Computed values

Hf4RhPd (Cmmm) was studied in r2SCAN, where its cell volume equals 227.0 Å³, its number of atoms in the cell equals 12 and its volume per atom equals 18.92 Å³.
Within r2SCAN, FePd2Se2 (Ibam) is found to have a unit cell volume of 333.6 Å³ and a number of formula units Z of 4.
half-Heusler NiMnSb (F-43m) was studied in PBEsol, where its cell volume V (12 atoms) equals 197.1 Å³.
Within rVV10, TaTe2 (P-6m2) is found to have a volume of the conventional unit cell of 335.6 Å³ and a number of atoms in the cell of 12.
Sc5InN6 (Cmmm) was studied in PET-OMAD-S (machine-learned potential), where its unit-cell volume (Z = 2) equals 273.3 Å³.
Within r2SCAN, YSi5 (P-3m1) is found to have a cell volume V of 1428 Å³ and a number of atoms in the cell of 72.
Rh21PdPt2 (Immm) was studied in SevenNet-l3i5 (machine-learned potential), where its conventional cell volume equals 691.3 Å³ and its number of formula units Z equals 2.
MgSiF6 (Fm-3m) was studied in LDA, where its conventional cell volume (Z = 4) equals 378.7 Å³ and its volume per atom equals 11.83 Å³.
Within r2SCAN, Ni3Zn5 (I4/mmm) is found to have a cell volume V of 193.6 Å³ and a number of atoms in the cell of 16.
Within r2SCAN, LaYAg2Pb2 (P3m1) is found to have a conventional cell volume (Z = 1) of 157.4 Å³.
Within r2SCAN+rVV10, L12 VPd3 is found to have a unit-cell volume of 57.54 Å³, a number of atoms in the cell of 4 and a volume per atom of 14.39 Å³.
Within rMS-RPBEl, Mg2In6N (Fm-3m) is found to have a unit-cell volume of 849.5 Å³ and a number of atoms in the cell of 36.
SrGaN (P4/nmm) was studied in r2SCAN, where its volume of the conventional unit cell (6 atoms) equals 112.1 Å³.
Within r2SCAN+SOC, β-Pt2Si is found to have a unit-cell volume (Z = 3) of 130.9 Å³ and a volume per atom of 14.55 Å³.
Within PBEsol, Mg3ZnS4 (P-43m) is found to have a unit cell volume of 173.4 Å³ and a number of atoms in the cell of 8.
Within PBEsol, TaNbMo2 (P2/m) is found to have a volume of the conventional unit cell of 65.25 Å³ and a number of formula units Z of 1.
Within PBE+D3(BJ), SbI4 (Imma) is found to have a unit cell volume of 768.3 Å³ and a number of atoms in the cell of 20.
Within PET-OMAD-S (machine-learned potential), In5P2AsN2 (Cm) is found to have a volume of the conventional unit cell (20 atoms) of 427.3 Å³.
Within HISS, NiWO4 (P2/c) (remark: not the ground state) is found to have a volume of the unit cell of 126.9 Å³, a number of formula units Z of 2 and a volume per atom of 10.58 Å³.
hexagonal NbB2 was studied in PET-OMAD-S (machine-learned potential), where its cell volume V equals 27.33 Å³ and its number of formula units Z equals 1.
CsTiTeSe (Cc) was studied in SCAN+rVV10, where its volume of the unit cell equals 606.4 Å³ and its number of formula units Z equals 4.
Cu11CoIn4S16 (P-4) was studied in r2SCAN+rVV10, where its unit cell volume equals 605.8 Å³ and its number of formula units Z equals 1.
Within HSE06, MnP-type NiGe is found to have a unit cell volume of 105.3 Å³ and a number of formula units Z of 4.
KBaAs (F-43m) was studied in r2SCAN, where its unit cell volume (Z = 4) equals 475.3 Å³.